Calculated properties

compound, symmetry, method, remark, result
Tl2PaU2S6, C2/m, r2SCAN+rVV10, -, E above hull 73 meV per atom; cohesive energy per atom 5.28 eV per atom; density 6.82 g cm⁻³; energy of formation including the spin-orbit interaction -1.417 eV per atom
LaPmO2Cl2, P4mm, DFT (r2SCAN), 4f levels left out, E above hull 5 meV per atom; density 5.66 g cm⁻³
Ra2PdO3, Immm, DFT (r2SCAN), -, E above hull 0.0 meV per atom; cohesive energy per atom 4.63 eV per atom; density 8.89 g cm⁻³; energy of formation including the spin-orbit interaction -2.043 eV per atom
Rb3Ce(PO4)2, P-3m1, r2SCAN+U, -, E above hull 0.0 meV per atom; density 4.06 g cm⁻³
yttrium hydride oxide, R-3m, DFT (r2SCAN), -, E above hull 16 meV per atom; cohesive energy per atom 5.58 eV per atom; density 4.64 g cm⁻³
TaFeRuGa, F-43m, DFT (r2SCAN), -, E above hull 66 meV per atom; cohesive energy per atom 5.80 eV per atom; density 12.38 g cm⁻³; energy of formation including the spin-orbit interaction -0.368 eV per atom
FeC6O2N6H8, C2/m, r2SCAN+rVV10, -, E above hull 306 meV per atom; cohesive energy per atom 4.66 eV per atom; density 1.73 g cm⁻³
Ca3EuZr4O12, Pm, DFT (r2SCAN), -, E above hull 3 meV per atom; cohesive energy per atom 6.85 eV per atom; density 5.25 g cm⁻³
Ra2AgCl6, P21/c, r2SCAN+rVV10, -, E above hull 7 meV per atom; cohesive energy per atom 3.76 eV per atom; density 4.80 g cm⁻³; energy of formation including the spin-orbit interaction -2.163 eV per atom
BiGa2Al(BO3)4, C2, DFT (r2SCAN), -, E above hull 8 meV per atom; cohesive energy per atom 5.93 eV per atom; density 5.30 g cm⁻³; energy of formation including the spin-orbit interaction -2.383 eV per atom
SbPSe3, Pnma, r2SCAN+rVV10, -, E above hull 92 meV per atom; cohesive energy per atom 3.00 eV per atom; density 5.21 g cm⁻³; energy of formation including the spin-orbit interaction -0.103 eV per atom
K3Na3CaI8, R-3m, r2SCAN+rVV10, -, E above hull 13 meV per atom; cohesive energy per atom 2.96 eV per atom; density 3.48 g cm⁻³; energy of formation including the spin-orbit interaction -1.611 eV per atom
K2BaFeO4, I-4, r2SCAN+U, -, E above hull 63 meV per atom; density 3.84 g cm⁻³
BaCu6Ge2S8, Pbcm, DFT (r2SCAN), -, E above hull 24 meV per atom; cohesive energy per atom 3.97 eV per atom; density 4.78 g cm⁻³
Ca6PoSe5, C2/m, r2SCAN+rVV10, -, E above hull 27 meV per atom; cohesive energy per atom 4.63 eV per atom; density 4.30 g cm⁻³; energy of formation including the spin-orbit interaction -2.172 eV per atom
InSiTe3, C2/m, r2SCAN+rVV10, -, E above hull 0.0 meV per atom; cohesive energy per atom 3.29 eV per atom; density 5.52 g cm⁻³; energy of formation including the spin-orbit interaction -0.287 eV per atom